compound	symmetry	case	functional	remark	result
BaAgCrTe3	P21/m	(001) surface, 9.5 Å film	PBEsol+DMFT	-	largest lasting moment of a d shell in the paramagnet 3.684 μB; largest instantaneous moment of a d shell 3.857 μB
TiCoRuGa	F-43m	-	r²SCAN	-	density 8.88 g/cm³; energy above competing phases -4 meV/atom; cohesive energy 5.24 eV/atom; states at Fermi level 0.06 per eV per atom
V₃B₄	Immm, No. 71	-	r²SCAN	without LO-TO splitting	top optical phonon 910 cm⁻¹
NASICON-type RbSn₂(PO₄)₃	-	C-on-O substitution (CO), on the 18f position with (x, y, z) = (0.04, 0.22, 0.2)	r2SCAN with HSE06 band edges	-	transition level above valence band (-1/-2) 4.83 eV; transition level below conduction band (-1/-2) 0.87 eV
non-crystalline Fe₆₉Hf₁₆Co₁₅ (at.%)	-	-	r²SCAN	a learned potential made the glass	density 9.497 g/cm³; mean coordination 12.59; mean bond length 2.666 Å; formation energy 0.017 eV/atom
La₂Rh₅ZnB₂	P4/mbm, No. 127	-	r²SCAN	-	mean Bader basin volume (La) 17.6 Å³; mean Bader basin volume (Rh) 17.2 Å³; mean Bader basin volume (Zn) 14.5 Å³; mean Bader basin volume (B) 8.1 Å³
spinel ZnGa₂O₄	-	Ga-on-Zn antisite (GaZn), in the growth environment that most promotes this defect	r2SCAN with HSE06 band edges	further charges may be stable	formation energy with Fermi level at valence band top (charge +1) -3.74 eV; formation energy with Fermi level at valence band top (charge 0) 0.63 eV
Er₂SiO₄S	Cmce, No. 64	-	r2SCAN shifted to the HSE06 gap	-	refractive index at 589 nm (along a) 2.10; refractive index at 589 nm (along b) 2.04; refractive index at 589 nm (along c) 2.04